First-principles data

| Compound | Symmetry | System | Method | Electronic specific heat coefficient C$_{el}$/T [mJ/(mol K²)] |
|---|---|---|---|---|
| Y$_{6}$MnSn$_{2}$ intermetallic | P$\bar{6}$2m, No. 189 | - | PBEsol+DMFT | 37.845 |
| SiCoGe | Pnma, No. 62 | +1% strain applied along the [010] axis | PBEsol+DMFT | 5.409 |